Calculated properties

Y5Sn3/3C-SiC (110) contact; r2SCAN meta-GGA; interfacial energy σ: 1.86 J/m²
Nb2VIr in No. 131; r2SCAN meta-GGA; DOS at the Fermi level (SOC included): 0.68 per eV per atom; cohesive energy with SOC: 6.38 eV per atom
Sr2Ta2O7 in No. 36; HSE06 hybrid DFT; computed minimum vertical band gap: 4.403 eV; vs measured: Sr2Ta2O7 (Cmcm): band gap = 4.5 eV
MgLa3Bi5 in P63/mcm, Pb substituting for Bi (8-fold site), 1 in 20; r2SCAN meta-GGA; substitution energy E_sub: 0.40 eV
Ba4GaN in No. 12; r2SCAN+rVV10; occupation n_2p per N atom: 4.7; normalized first moment of the occupied N 2p projected density of states about E_F: -2.04 eV
La4In3Ga in No. 123; r2SCAN meta-GGA; occupation n_5d per La atom: 2.2; normalized first moment of the occupied La 5d projected density of states about E_F: -1.79 eV; occupation n_4f per La atom: 0.1; normalized first moment of the occupied La 4f projected density of states about E_F: -1.01 eV; occupation n_5s per In atom: 1.2; normalized first moment of the occupied In 5s projected density of states about E_F: -5.35 eV
Ti3Pt2Si3 in No. 63; r2SCAN meta-GGA; imaginary part of the interband dielectric function at 3 eV: 15; imaginary part of the interband dielectric function at 5 eV: 11
Fe2Ru2Ir5 in C2/m; r2SCAN meta-GGA; absolute value of the spin moment μ_S at the Fe site (SOC included): 3.00 Bohr magnetons